* CaMg<sub>2</sub>Ir (space group Pnma): DFT (r2SCAN) L* 79, redness (a*) 0.00, CIE b* 2, C* (CIELAB color) 2
* Ni<sub>2</sub>TiGa (space group P6<sub>3</sub>/mmc): DFT (r2SCAN) L* 76, redness (a*) 1, CIE b* 2, C* (CIELAB color) 3
* CaIrZnAl (space group Amm2): DFT (r2SCAN) L* 80, redness (a*) -2, CIE b* 3, C* (CIELAB color) 4
* SrLaNi2Sn4 (space group Amm2, No. 38): DFT (r2SCAN) L* 72, redness (a*) 3, CIE b* 1, C* (CIELAB color) 3